With GGA-PBEsol, we obtain for Ni3AgIn2 in I4mm a conventional cell volume of 185.9 Å³ and a number of atoms in the cell of 12.
Calculations on Fe2Ni in I4/mmm with r²SCAN yield a conventional cell volume of 68.70 Å³ and a number of atoms in the cell of 6.
With GGA-PBE, we obtain for SrCa5Sn3 in Cccm a conventional cell volume (36 atoms) of 1342 Å³.
Calculations on PtAgCu2 in P4mm with GGA-PBEsol yield a conventional cell volume (Z = 1) of 54.26 Å³ and a volume per atom of 13.56 Å³.
With PET-OMAD-S (machine-learned potential), we obtain for HfO2 in Pca21 a conventional cell volume of 131.1 Å³, a number of formula units Z of 4 and a volume per atom of 10.93 Å³.
With vdW-DF3-opt2, we obtain for BiIrS in P2_13 a conventional cell volume of 236.9 Å³ and a number of atoms in the cell of 12.
With r²SCAN+rVV10, we obtain for Ga2TaSe5 in P1 a conventional cell volume of 1613 Å³, a number of atoms in the cell of 64 and a volume per atom of 25.21 Å³.
Calculations on arsenic triselenide in P-3m1 with r²SCAN+rVV10 yield a conventional cell volume of 117.0 Å³ and a number of atoms in the cell of 5.
Calculations on gallium phosphate in P6_222 with r²SCAN yield a conventional cell volume (Z = 3) of 271.6 Å³.
Calculations on LuAuGe in P63mc with GGA-PBEsol yield a conventional cell volume of 116.7 Å³ and a number of formula units Z of 2.
Calculations on W3MoSi2 in Fmm2 with PET-MAD-S 1.6 (machine-learned potential) yield a conventional cell volume of 344.8 Å³ and a number of formula units Z of 4.
Calculations on PtAgBi6 in R-3 with PET-MAD-S 1.6 (machine-learned potential) (remark: doubtful: it relaxed to a cell whose proportions differ from the given one's by over 8%) yield a conventional cell volume (hexagonal axes, 24 atoms) of 706.7 Å³.
Calculations on titanium carbide in P3m1 with SevenNet-l3i5 (machine-learned potential) yield a conventional cell volume (10 atoms) of 111.6 Å³ and a volume per atom of 11.16 Å³.
With r²SCAN-L, we obtain for AgGeBi in P3m1 (remark: doubtful: the cell's symmetry or starting geometry may have kept it from a lower structure) a conventional cell volume of 72.44 Å³ and a number of atoms in the cell of 3.
With GGA-PBEsol, we obtain for Fe3Co5 in Pm a conventional cell volume of 86.08 Å³ and a number of atoms in the cell of 8.
With r²SCAN, we obtain for K2CeAg2S4 in C2/m a conventional cell volume of 441.6 Å³, a number of atoms in the cell of 18 and a volume per atom of 24.53 Å³.
With HSE, we obtain for Ca6La3Al2GaN3 in C2/m a conventional cell volume (30 atoms) of 734.9 Å³.
Calculations on Cu2TiS4 in P-3m1 with r²SCAN yield a conventional cell volume (Z = 1) of 123.1 Å³ and a volume per atom of 17.59 Å³.
Calculations on Dy3OsSi3 in C2/m with r²SCAN yield a conventional cell volume (28 atoms) of 563.4 Å³ and a volume per atom of 20.12 Å³.
With GGA-PBEsol, we obtain for Pb3ZrHf2O9 in Amm2 a conventional cell volume of 425.9 Å³ and a number of atoms in the cell of 30.
With HSE, we obtain for GaAl3AsP3 in P3m1 a conventional cell volume of 168.7 Å³ and a number of formula units Z of 1.
Calculations on Li3Ta3OS2F12 in Cc with r²SCANh yield a conventional cell volume of 1417 Å³, a number of formula units Z of 4 and a volume per atom of 16.87 Å³.
Calculations on BaHg2Tl6 in P-31m with r²SCAN yield a conventional cell volume of 273.6 Å³, a number of atoms in the cell of 9 and a volume per atom of 30.40 Å³.
With SevenNet-l3i5 (machine-learned potential), we obtain for Y6Rh2Al5InGe4 in Amm2 a conventional cell volume of 723.7 Å³ and a number of atoms in the cell of 36.